Compound; Space group; Theory; Cv (T = 50 K) [J/(mol K)]; Cv (T = 100 K) [J/(mol K)]; Cv (T = 200 K) [J/(mol K)]; Cv (T = 298 K) [J/(mol K)]; Cv (T = 600 K) [J/(mol K)]; Cv (T = 1000 K) [J/(mol K)]
CaMn2Sb2; P-3m1; r2SCAN+rVV10; 45.5; 89.5; 114.0; 119.5; 123.5; 124.0